DFT results

## La4Ge2SeS (space group P2/m)
r²SCAN+rVV10 results
energy above the ground-state hull: 28 meV atom⁻¹
atomisation energy per atom: 5.55 eV/atom
DOS at the Fermi level: 0.17 per eV per atom
unrenormalized Sommerfeld coefficient γ_0: 3.28 mJ/(mol K²)
density ρ: 5.81 g/cm3